Computed values

tetragonal Ca2FeO3Br (P4/nmm, tetragonal) by r2SCAN+U+rVV10 -> layer thickness d (between outermost atomic centres) 12.04 Å, layer strain upon isolation from the bulk -0.2 %, layer-to-layer distance in the crystal 14.70 Å, closest interlayer contact distance 3.84 Å